DFT results

| Compound | Symmetry | System | Method | Remark | Result |
|---|---|---|---|---|---|
| Mg-Ag-Al compound MgAgAl3 | P-1, No. 2 | - | r2SCAN | - | absorption of a small sphere in water (400 to 700 nm) 6.3 μm²/μm³; absorption of a small sphere in water (700 to 1350 nm) 1.8 μm²/μm³ |
| scandium zirconium phosphide (ScZrP) | P-62m, No. 189 | - | r2SCAN | - | nearest neighbours (Sc–P) 2.59 Å; nearest neighbours (Zr–P) 2.85 Å |
| trigonal TmH3 | - | hole carriers | HSE06 | - | Seebeck coefficient at 600 K (doping 1e+18 per cm³) 44 μV/K; Seebeck coefficient at 600 K (doping 1e+19 per cm³) 166 μV/K; Seebeck coefficient at 600 K (doping 1e+20 per cm³) 89 μV/K |
| tantalum gallium carbide (TaGaC) | I4/mmm, No. 139 | - | r2SCAN | - | density 10.30 g/cm³; energy above competing phases 61 meV/atom; cohesive energy 6.53 eV/atom; states at Fermi level 0.25 per eV per atom |
| thallium phosphide (TlP5) | Pmc21, No. 26 | - | r2SCAN + spin-orbit coupling | The undoped crystal's own electrons and holes change the coefficient by 10 μV/K or more up to 10¹⁸ per cm³ at 900 K, and the second set's often at heavier doping and lower temperature too. Those values hang on the gap, and on giving electrons and holes the same relaxation time. r2SCAN usually makes a gap too narrow. HSE06 gives these bands a gap of 1.67 eV | undoped Seebeck coefficient with scattering by density of states (900 K) -562 μV/K |
| Ti3RuCoCu | I4/mmm | -1.5% biaxial strain in the (001) plane | PBEsol | - | volume 13.5 Å³/atom |
| La3CuO6 | Cmc21 | - | r2SCAN | - | other spins edge below the valence band top 0.34 eV; other spins edge above the conduction band bottom 3.40 eV |
| Ag2CdGeTe2Se2 | C2, No. 5 | - | r2SCAN | - | net moment 0.00 μB/atom |
| lutetium zirconium titanium nitride (Lu5Zr2TiN8) | R-3m, No. 166 | - | r2SCAN | - | least plasma energy over polarisations 2.36 eV; ratio of the second-greatest to the greatest of the three principal plasma energies 1; share of sunlight that a flat surface absorbs 50 %; transmittance of daylight through a film 200 nm thick 2 %; plasmonic quality −ε1/ε2 at 555 nm 0.00; reflectance at 555 nm 16 % |
| tetragonal ZrO2 | - | Cu interstitial | r2SCAN with HSE06 band edges | further charges may be stable | transition level above valence band (+3/+2) 1.46 eV; transition level below conduction band (+3/+2) 4.25 eV; transition level above valence band (+2/+1) 2.23 eV; transition level below conduction band (+2/+1) 3.47 eV; transition level above valence band (+1/-1) 5.02 eV; transition level below conduction band (+1/-1) 0.68 eV |
| cesium sodium manganese chloride (CsNaMnCl6) | P312, No. 149 | - | r2SCAN+U+rVV10 | - | mean electron mass 9.60 m_e |
| ZnCr2O7 | P21 | - | r2SCAN | elastically unstable | elastic constant (C46) 0.2 GPa |
| BiBO3 | P21/c, No. 14 | O-site F, 4e (0.17, 0.62, 0.47) | HSE06 | further charges may be stable | transition level above valence band (+1/-1) 3.24 eV; transition level below conduction band (+1/-1) 1.19 eV |
| CaI2 | R-3m | sheet, 4 layers | rVV10 | - | cleavage energy 0.24 J/m2 |
| barium indium fluoride (Ba2InF8) | P-1, No. 2 | - | r2SCAN shifted to the HSE06 gap | - | refractive index at 589 nm (at 46° from a) 1.51; refractive index at 589 nm (at 51° from c) 1.52; refractive index at 589 nm (at 43° from b) 1.72 |
| lithium rhenium nitride (Li5ReN4) | Pmmn, No. 59 | CB electrons | r2SCAN + spin-orbit coupling | - | Seebeck coefficient at 900 K (doping 1e+18 per cm³) -756 μV/K; Seebeck coefficient at 900 K (doping 1e+19 per cm³) -557 μV/K; Seebeck coefficient at 900 K (doping 1e+20 per cm³) -361 μV/K; Seebeck coefficient at 900 K (doping 1e+21 per cm³) -179 μV/K |